Task: estimate the r2SCAN+U result for mullite-type Fe4Bi2O9 (at 600 K).
Answer: lattice thermal conductivity κL 2.0 W/m·K, isotopically pure lattice thermal conductivity 2.0 W/m·K, lattice thermal conductivity at a grain size of 100 nm 1.6 W/m·K, lattice heat diffusivity 0.69 mm²/s, isochoric volumetric heat capacity 2.83 MJ/(m³ K) and anharmonic phonon linewidth as a percentage of phonon frequency (weighted by heat capacity) 6.8

Q: What does r2SCAN+rVV10 give for P63/mmc Os(0001)/Pnma ScAlO3(100)?
A: The shortest interfacial contact distance is 2.11 Å and the interfacial dipole is 1.45 eV.

Q: What does r2SCAN+U and HSE06 give for rhombohedral MnTiB2O6 (space group R-3)?
A: The strongest IR peak position is 1205 cm⁻¹, the absolute infrared intensity of the most intense band is 6805 km/mol, the total infrared intensity is 13211 km/mol and the max. polar LO freq. is 1397 cm⁻¹.

Q: What does r2SCAN+U give for Zn2CoWO6 (space group R3)?
A: The stiffness matrix element C15 is 1.0 GPa.

Q: What does GLLB-SC give for monoclinic ScBiSn2Se2S3 (space group Cm) (+3.6% biaxial strain in the (001) plane)?
A: The electron effective mass m* is 0.26 m_e.

Q: What does HSE06 hybrid DFT give for Cd3Zn2SeSTe3 (space group Cm)?
A: The theoretical density is 5.473 g/cm^3, the mean distance to the closest neighbouring atom is 2.592 Å, the unit cell dimension a is 14.42 Å, the lattice parameter b is 4.339 Å, the unit-cell edge length c is 10.76 Å and the β angle of the conventional unit cell is 119.8 °.

Q: What does r2SCAN meta-GGA give for monoclinic InAu3Ba3 (space group C2/m)?
A: The principal component of the electric field gradient at the indium site is -6.52 ×10²¹ V/m², the (Vxx − Vyy)/Vzz at the In site is 0.49, the absolute value of the nuclear quadrupole coupling constant of indium is 122 MHz and the position of the highest-frequency peak in the indium NQR spectrum is 19.9 MHz.

Task: estimate the DFT (PBEsol) result for monoclinic HgCd5S3Te3 (space group Cm) (+1.6% biaxial strain in the (001) plane, other dimensions held) (remark: doubtful: two programs disagree under PBEsol).
Answer: strain energy Es 4.304 meV atom⁻¹